Simulation summary

[r2SCAN] orthorhombic ZnCuBa2 (Amm2): calculated band gap = 0.00 eV
[r2SCAN] zinc-blende GaP (F-43m), Mg on Ga's site next to a vacancy of P (remark: v_P can rearrange into a lower defect): binding energy (positive if they attract) (Mg_Ga(-1) + v_P(+3) → Mg_Ga–v_P(+2)) = 1.27 eV, binding energy (positive if they attract) (Mg_Ga(-1) + v_P(+1) → Mg_Ga–v_P(0)) = 1.03 eV, binding energy (positive if they attract) (Mg_Ga(-1) + v_P(0) → Mg_Ga–v_P(-1)) = 0.90 eV, binding energy (positive if they attract) (Mg_Ga(-1) + v_P(-1) → Mg_Ga–v_P(-2)) = 0.31 eV, binding energy (positive if they attract) (Mg_Ga(-1) + v_P(-2) → Mg_Ga–v_P(-3)) = 0.23 eV
[r²SCAN+rVV10 shifted to the HSE06 gap] RbLaTeBr2 (Cmcm): calculated onset above band gap = 0.00 eV, onset of direct absorption at 10 per μm = 3.50 eV, direct absorption at 589 nm = 4.6 per μm, efficiency of an ideal solar cell 0.5 μm thick by direct absorption = 26.9 %
[r²SCAN+rVV10] orthorhombic La5As4Se (Immm): bulk modulus = 73 GPa